We ran DFT-r2SCAN on V migration by the interstitial mechanism in TiO2 in I41/amd (anatase, charge +5) and found that its migration barrier (in all three dimensions) is 1.65 eV.

When C migration by the interstitial mechanism in YOF (rhombohedral, charge +4) is calculated with RPA+ on r²SCAN's orbitals (remark: In r2SCAN a form with the displaced host atom further from the guest, or the host further rearranged, lies up to 0.2 eV below the lowest compact form; In r2SCAN the search met a form with two or more host atoms on other elements' sites, 1.8 eV under the path's top; this method missed its lab check), the migration barrier (within the (0 0 1) plane) is 1.44 eV.

We ran DFT-HSE06 on Mn hopping between interstitial positions in ordered ferroelectric HfZrO<sub>4</sub> in #7 (+3 charge state, unpaired electrons: 4) and found that its migration barrier (along [1 0 0]) is 2.31 eV.

We ran DFT-HSE06 on Co hopping between interstitial positions in zinc-blende GaAs (+1 charge state, unpaired electrons: 2) (remark: The search reached its limit of time before it had tried every likely hop, so a lower path is likelier than usual) and found that its migration barrier (in all three dimensions) is 0.61 eV.